DFT results

At the derived from the RPA on the spins' coupling (on r2SCAN+U's orbitals) level, alpha-MnO2 shows an absolute RPA energy difference between the ferromagnetic state and the lowest-energy competing magnetic order of 46 meV per magnetic atom.